Computed values

Ni$_{5}$Si in Cmmm | DFT (PBEsol) | cell volume: 124.3 Å³ | number of atoms in the cell: 12
CdZn$_{3}$STe$_{3}$ in R3m | MS0 | volume of the unit cell (hexagonal axes): 661.5 Å³ | number of atoms in the cell: 24
MgGe$_{2}$O$_{5}$ in P$\bar{1}$ | rigid-ion Morse (force field) | conventional cell volume: 168.2 Å³ | number of formula units Z: 2
Ca$_{2}$PbMnO$_{6}$ in I4/m | PET-OMat-S (machine-learned potential) | unit-cell volume: 250.9 Å³ | number of atoms in the cell: 20
ZnSeO$_{3}$ in Pnma | DFT (r2SCAN) | unit-cell volume: 229.2 Å³ | number of atoms in the cell: 20 | volume per atom: 11.46 Å³
CdHgS$_{2}$ in I$\bar{4}$2d | CAM-B3LYP | unit cell volume: 414.5 Å³ | number of formula units Z: 4
PbFCl-type ZrOS | DFT (r2SCAN) | cell volume (Z = 2): 82.67 Å³
Ba$_{2}$O$_{8}$IBr$_{3}$ in C2 | DFT (PBEsol) | conventional cell volume: 539.3 Å³ | number of formula units Z: 2 | volume per atom: 19.26 Å³
AgAl5 in P2/m | DFT (r2SCAN) | cell volume (6 atoms): 97.37 Å³ | volume per atom: 16.23 Å³
Sc$_{5}$Co$_{4}$Zn in P4/mmm | DFT (r2SCAN) | cell volume V (10 atoms): 161.6 Å³ | volume per atom: 16.16 Å³
TiZrN$_{2}$ in P$\bar{6}$m2 | DFT (PBEsol) | unit cell volume: 42.21 Å³ | number of atoms in the cell: 4
KCo$_{2}$Se$_{2}$ in I4/mmm | r²SCAN+rVV10 | unit-cell volume: 203.5 Å³ | number of atoms in the cell: 10
ZnAlAsSe in R3m | r²SCAN+rVV10 | volume of the conventional unit cell (hexagonal axes): 270.4 Å³ | number of atoms in the cell: 12 | volume per atom: 22.53 Å³
CoNi in R-3m | PET-OMat-S (machine-learned potential) | conventional cell volume (hexagonal axes, 6 atoms): 64.73 Å³
CdZnTe$_{2}$ in P$\bar{4}$m2 | PET-OMAD-S (machine-learned potential) | unit cell volume (4 atoms): 124.1 Å³
Mg$_{3}$Ag$_{2}$Zn in Cmmm | DFT (r2SCAN) | conventional cell volume (12 atoms): 213.4 Å³
Ge$_{2}$ZrHfO$_{6}$ in Pmm2 | optB88-vdW | volume of the conventional unit cell (10 atoms): 141.3 Å³ | volume per atom: 14.13 Å³
PdRu in P$\bar{3}$m1 | r²SCAN+SOC | cell volume (8 atoms): 113.7 Å³ | volume per atom: 14.21 Å³
Mg$_{3}$TiO$_{2}$(BO$_{3}$)$_{2}$ in Pmc2$_{1}$ | DFT (r2SCAN) | cell volume: 269.6 Å³ | number of formula units Z: 2 | volume per atom: 9.630 Å³
AgCuHgSnTe$_{4}$ in I$\bar{4}$ | r²SCAN+rVV10 | cell volume (Z = 2): 503.0 Å³ | volume per atom: 31.44 Å³
NbP in I4$_{1}$md | DFT (r2SCAN) | volume of the conventional unit cell: 128.9 Å³ | number of atoms in the cell: 8
Ag$_{4}$AuZn$_{2}$ in Pbam | DFT (r2SCAN) | conventional cell volume: 236.2 Å³ | number of formula units Z: 2
K2BrClF2 in Cm | r²SCAN+rVV10 | unit-cell volume: 673.9 Å³ | number of atoms in the cell: 24 | volume per atom: 28.08 Å³
Y$_{2}$PdAuAl$_{4}$ in Amm2 | PET-OMat-S (machine-learned potential) | volume of the unit cell (Z = 2): 309.2 Å³
TaNbPd12Zn2 in I4/mmm | SOGGA | unit-cell volume: 461.9 Å³ | number of formula units Z: 2
magnesium copper oxide (MgCuO2) in P4mm | rev-vdW-DF2 | volume of the unit cell (12 atoms): 157.3 Å³
KInO$_{2}$ in R$\bar{3}$m | DFT (r2SCAN) | unit cell volume (hexagonal axes): 173.8 Å³ | number of formula units Z: 3 | volume per atom: 14.48 Å³
VRhGa$_{2}$ in Fm$\bar{3}$m | DFT (r2SCAN) | volume of the conventional unit cell (16 atoms): 224.5 Å³ | volume per atom: 14.03 Å³
RuAsSe in P21/c | DFT (PBEsol) | cell volume: 207.5 Å³ | number of formula units Z: 4 | volume per atom: 17.29 Å³
AlGaP$_{2}$ in Pmn2$_{1}$ | r²SCAN+D3(BJ) | volume of the conventional unit cell (8 atoms): 169.4 Å³ | volume per atom: 21.17 Å³
RbTa(PO$_{4}$)$_{2}$ in C2/m | DFT (r2SCAN) | volume of the unit cell (24 atoms): 380.4 Å³
NiCuIn4 in P4/mmm | DFT (PBEsol) | unit cell volume: 118.4 Å³ | number of formula units Z: 1